Compound & Symmetry & Functional & Remark & Result \\
\hline
SnNiErLi & F4̄3m, No. 216 & DFT-r2SCAN & another spin order may be lower & magnetic moment 2.99 μB per formula unit \\
Sr2AgZn2P3 & P-3m1 & DFT-r2SCAN & - & total spin moment 0.00 μB/formula unit \\
Fe₂Mg & P6₃/mmc, No. 194 & r²SCAN+rVV10 & - & total magnetic moment per formula unit 4.93 μB \\
CdMnCrS4 & Imma & DFT-r2SCAN & - & total spin moment 7.0 μB per formula unit \\
SnRbAs & P6₃mc, No. 186 & DFT-r2SCAN & - & net moment m per formula unit 0.00 Bohr magnetons \\
Ir₃Sn₆RhS₆ & R3̄, No. 148 & DFT-r2SCAN & - & magnetic moment 0.00 μB per formula unit \\
Li2SnGeS4 & Cm & DFT-PBEsol & - & magnetic moment 0.00 μB per formula unit \\
Ga8CrTa7F48 & P1 & DFT-r2SCAN & the magnetic order is undecided & total spin moment per formula unit 5.00 μB \\
TiGeO₄ & Cmmm, No. 65 & DFT-r2SCAN & - & total magnetic moment 0.00 μB per formula unit \\
sperrylite (PtAs₂) & - & DFT-PBEsol & - & total magnetic moment 0.00 μB/formula unit \\
MgCaSi₂N₄ & Pc, No. 7 & DFT-r2SCAN & - & magnetic moment 0.00 μB per formula unit \\
FeNiLi₄O₆ & C2, No. 5 & r²SCAN+U & - & net magnetic moment 0.00 μB per formula unit \\